Calculated properties

DD-RSH-CAM with spin-orbit coupling run on hexagonal N4 Si2 W1 (P-6m2) finished: calculated Eg = 3.05 eV
DFT (r2SCAN) run on Sc6Ag3Zn (P21/m) finished: electron occupation of the 3d subshell per scandium atom = 1.9, centroid of the occupied Sc 3d PDOS (EF = 0) = -1.33 eV, electron occupation of the 4d subshell per silver atom = 9.7, centroid of the occupied Ag 4d PDOS (EF = 0) = -5.30 eV, electron occupation of the 3d subshell per zinc atom = 9.9, centroid of the occupied Zn 3d PDOS (EF = 0) = -7.28 eV
DFT (PBEsol) run on Ta2CrTiMn2 (C2/m), on the lattice of Ta2CrMn2Co finished: frequency of the lowest Γ-point optical mode (negative values denote imaginary frequencies) = 158.3 1/cm
r2SCAN+SOC run on rhombohedral Bi1 Cu1 P2 Se6 (R-3), holes in the valence band (remark: The undoped crystal's own electrons and holes change the coefficient by 10 μV/K or more up to 10¹⁸ per cm³ at 900 K, and the second set's often at heavier doping and lower temperature too. Those values hang on the gap, and on giving electrons and holes the same relaxation time. r2SCAN usually makes a gap too narrow) finished: thermopower S with 1e+18 carriers/cm³ at 900 K = 661 uV/K, thermopower S with 1e+19 carriers/cm³ at 900 K = 537 uV/K, thermopower S with 1e+20 carriers/cm³ at 900 K = 340 uV/K, thermopower S with 1e+21 carriers/cm³ at 900 K = 147 uV/K
r2SCAN+U run on tetragonal Ca1 Cr1 F4 (I4/mcm) (remark: without LO-TO splitting) finished: highest optical phonon frequency at Γ = 486 1/cm
r2SCAN+rVV10 with HSE06 band edges run on orthorhombic Cd1 Cs1 Se3 Y1 (Cmcm), In substituting for Cd, growth conditions giving the lowest defect formation energy finished: E_f(q = +1, EF = E_VBM) = -1.27 eV, E_f(q = -1, EF = E_VBM) = 3.57 eV
r2SCAN+rVV10 run on orthorhombic Cs1 Cu1 S1 (Cmcm), at a temperature of 300 K finished: κL ∥ a (within one 100 nm grain) = 0.56 W/mK, κL along b in a single 100 nm grain = 0.57 W/mK, c-axis κph within one 100 nm crystallite = 1.5 W/mK
B3LYP run on monoclinic B3 Cd4 Gd1 O10 (Cm) finished: calculated min. direct gap = 3.94 eV